First-principles data

compound  symmetry  system  theory  volume [Å³/atom]
Mg2Ir2Zn3  C2/m, monoclinic  -  r2SCAN  14.7
CaAl2B2O7  R32, rhombohedral  at 8 GPa  r²SCAN+D4  12.2
Ti5WZn2  I4/mmm, tetragonal  -  PBEsol  15.5
NaTl2GaF6  Fm-3m, cubic  -  r2SCAN  14.8